First-principles data

Compound, Symmetry, Method, Result
tetragonal ScAlN2, "P-4m2, no. 115", DFT-PBE, unit cell volume 50.11 Å³; number of formula units Z 1
rhombohedral BaPbF6 (barium hexafluoroplumbate), "R-3m, no. 166", r2SCAN0, unit cell volume (hexagonal axes) 374.2 Å³; number of formula units Z 3; volume per atom 15.59 Å³
Sc5Sb4Te, I4/mmm, DFT-PBEsol, unit cell volume (Z = 2) 489.7 Å³; volume per atom 24.49 Å³
monoclinic CuB2C8N8 (copper(II) tetracyanoborate), "C2/m, no. 12", rVV10, unit cell volume (Z = 2) 569.0 Å³
tetragonal AuIn3P2Te2, "P-4m2, no. 115", DFT-r2SCAN, unit cell volume (8 atoms) 235.3 Å³
orthorhombic GaBNAs, "Pmn21, no. 31", DFT-r2SCAN, unit cell volume 101.3 Å³; number of formula units Z 2
hexagonal nickel(II) telluride, -, vdW-DF-cx, unit cell volume 73.83 Å³; number of atoms in the cell 4
hexagonal TlPb, "P63/mmc, no. 194", DFT-r2SCAN, unit cell volume (Z = 2) 122.3 Å³
trigonal CMo2, "P-3m1, no. 164", mBEEF, unit cell volume 36.87 Å³; number of atoms in the cell 3; volume per atom 12.29 Å³
rhombohedral Zn3(BO3)2 (zinc orthoborate), "R-3c, no. 167", DFT-HSE06, "unit cell volume (hexagonal axes, 66 atoms) 766.9 Å³"
A15 Mo3Pt, Pm-3n, DFT-PBEsol, unit cell volume 121.7 Å³; number of formula units Z 2; volume per atom 15.21 Å³
rhombohedral Mg3Sn2S3Te2, "R3m, no. 160", DFT-PBEsol, unit cell volume (hexagonal axes) 695.6 Å³; number of atoms in the cell 30
tetragonal Pb2Fe2OS2F2, "I4/mmm, no. 139", DFT-r2SCAN, unit cell volume (18 atoms) 296.6 Å³; volume per atom 16.48 Å³
orthorhombic CaAgScS3, "Cmcm, no. 63", DFT-r2SCAN, unit cell volume (Z = 4) 489.4 Å³; volume per atom 20.39 Å³
monoclinic Fe2NiC, "Cc, no. 9", DFT-PBEsol, unit cell volume (16 atoms) 152.4 Å³; volume per atom 9.526 Å³
monoclinic InCl3 (indium(III) chloride), "C2/m, no. 12", DFT-r2SCAN, unit cell volume (16 atoms) 449.4 Å³